Simulation summary

Calculations on La4N3S [R-3m] with HSE06 yield a heat of formation of -1.6 eV atom⁻¹.

Calculations on Na2TlAgBr6 [No. 146] with r²SCAN+rVV10 yield a heat of formation of -1.0 eV atom⁻¹.